DFT results

## RbTe (space group Pbam)
MS0 results
cell volume (8 atoms): 331.8 Å³

## CrLi<sub>2</sub>O<sub>3</sub> (space group Fdd2)
r2SCAN+U results
cell volume: 804.5 Å³
number of atoms in the cell: 96

## Hg<sub>2</sub>NaRbBr<sub>6</sub> (space group R-3)
r2SCAN+D3(BJ) results
cell volume (hexagonal axes): 1079 Å³
number of formula units Z: 3

## Ga<sub>2</sub>InNi<sub>3</sub> (space group P6/mmm)
r2SCAN results
cell volume (Z = 1): 88.62 Å³

## Ni<sub>3</sub>Ba (space group R-3m)
r2SCAN results
cell volume (hexagonal axes): 230.2 Å³
number of atoms in the cell: 12
volume per atom: 19.19 Å³

## SnHfSi<sub>2</sub>O<sub>8</sub> (space group I-4)
SevenNet-0 (machine-learned potential) results
cell volume (Z = 2): 239.4 Å³

## Ag<sub>3</sub>Ni<sub>2</sub> (space group I4/mmm)
PBEsol results
cell volume: 141.4 Å³
number of formula units Z: 2

## Hg<sub>2</sub>CdMg<sub>3</sub>Se<sub>2</sub>Te<sub>4</sub> (space group P1)
r2SCAN+D3(BJ) results
cell volume: 377.8 Å³
number of atoms in the cell: 12

## ZnPd<sub>3</sub>Ca<sub>4</sub> (space group Pmm2)
r2SCAN results
cell volume (8 atoms): 193.8 Å³
volume per atom: 24.23 Å³

## Zn<sub>2</sub>SeS (space group P-4m2)
LAK results
cell volume: 176.4 Å³
number of formula units Z: 2

## Al<sub>4</sub>MoTi (space group Imma)
MACE-MPA-0 (machine-learned potential) results
cell volume: 368.4 Å³
number of atoms in the cell: 24

## GaNi<sub>4</sub>Y (space group Cmmm)
LDA results
cell volume (12 atoms): 157.8 Å³

## Ti<sub>2</sub>GeC MAX phase
HSE06 results
cell volume: 104.8 Å³
number of formula units Z: 2
volume per atom: 13.10 Å³

## HfZrSn2As2 (space group P4mm)
r2SCAN results
cell volume: 129.5 Å³
number of atoms in the cell: 6

## Ag<sub>3</sub>Co<sub>3</sub>Y (space group Cmcm)
r2SCAN results
cell volume (Z = 12): 1366 Å³
volume per atom: 16.26 Å³

## Ru<sub>3</sub>Co (space group P-6m2)
r2SCAN results
cell volume: 155.4 Å³
number of atoms in the cell: 12

## In<sub>2</sub>FeSi (space group P6<sub>3</sub>/mmc)
PBEsol results
cell volume: 141.6 Å³
number of formula units Z: 2
volume per atom: 17.71 Å³

## double perovskite UMgSr<sub>2</sub>O<sub>6</sub>
r2SCAN results
cell volume (Z = 2): 275.8 Å³
volume per atom: 13.79 Å³

## Nb9VO25 (space group I-4)
r2SCAN results
cell volume (Z = 2): 952.0 Å³

## FePt<sub>2</sub>Si (space group Fmmm)
r2SCAN results
cell volume: 443.3 Å³
number of atoms in the cell: 32
volume per atom: 13.85 Å³

## AlCsBr<sub>4</sub> (space group Pnma)
PBE results
cell volume: 1002 Å³
number of formula units Z: 4

## ZrHfS<sub>3</sub>Se (space group Pm)
rev-vdW-DF2 results
cell volume: 137.7 Å³
number of atoms in the cell: 6
volume per atom: 22.96 Å³

## ZrSc<sub>2</sub>Ag<sub>2</sub>O<sub>6</sub> (space group C2/m)
r2SCAN results
cell volume: 335.5 Å³
number of atoms in the cell: 22
volume per atom: 15.25 Å³

## Al<sub>2</sub>GaBN<sub>4</sub> (space group Pm)
LDA results
cell volume: 74.04 Å³
number of atoms in the cell: 8